hexagonal PbS2 [#186]
functional: optB88-vdW
net moment: 0.00 μB per formula unit

orthorhombic KCuMnS2 [#74]
functional: PBE
magnetic moment: 0.00 μB/formula unit

monoclinic Rb2MgPu2Se6 [#12]
functional: r2SCAN+rVV10
magnetic moment: 8.00 μB per formula unit

Ir3Ge7 [Im-3m]
functional: PBE
net magnetic moment: 0.00 μB/formula unit

tetragonal YbNi2Ge2 [#139]
functional: r²SCAN
net magnetic moment: 0.00 μB/formula unit

Co4NiBe3GeSi [R3m]
functional: r²SCAN
magnetic moment: 0.00 μB/formula unit

rhombohedral Mg8NiAl15O32 [#166]
functional: r²SCAN
remark: the magnetic order is undecided
total magnetic moment per formula unit: 1.00 μB

cubic Mn3Fe2 [#213]
functional: r²SCAN
total spin moment: 7.57 μB per formula unit

Sr3TeO6 [P-1]
functional: HSE06
net moment per formula unit: 0.00 μB

orthorhombic AuTe2Br [#63]
functional: rev-vdW-DF2
total magnetic moment per formula unit: 0.00 μB

CsKCuP [Ama2]
functional: r²SCAN
total spin moment per formula unit: 0.00 μB

Pt7Co4 [P-1]
functional: TM
remark: another spin order may be lower
net moment: 10.12 μB per formula unit

tetragonal Hf2Ru3N5 [#139]
functional: SCAN
remark: another spin order may be lower
net moment: 1.85 μB/formula unit

Cs6TaO4 [C2221]
functional: r2SCAN+rVV10
remark: the magnetic order is undecided
net magnetic moment per formula unit: 0.65 μB

tetragonal La4AgAu [#124]
functional: r²SCAN
net moment: 0.00 μB per formula unit

cubic Al3P3N8 [#212]
functional: HSE06
total spin moment: 0.00 μB/formula unit

tetragonal Cr2MoZn12 [#87]
functional: MVS
remark: another spin order may be lower
net moment: 8.38 μB/formula unit

Na3BiO4 [P2/c]
functional: r2SCAN+rVV10
total spin moment: 0.00 μB per formula unit

trigonal LiScMg6Ti2C [#156]
functional: r²SCAN
remark: the magnetic order is undecided
magnetic moment: 0.2 μB/formula unit

tetragonal Ni4PdPt3 [#123]
functional: r²SCAN
magnetic moment per formula unit: 4.83 μB

GdN [Fm-3m]
functional: r2SCAN+rVV10
total spin moment: 7.0 μB per formula unit

orthorhombic Sc5Ge2 [#72]
functional: r²SCAN
remark: the magnetic order is undecided
magnetic moment per formula unit: 0.00 μB

orthorhombic NiTa2O6 [#60]
functional: r2SCAN+U
total spin moment: 2.00 μB per formula unit

orthorhombic MoInO4 [#65]
functional: r²SCAN
total magnetic moment per formula unit: 1.00 μB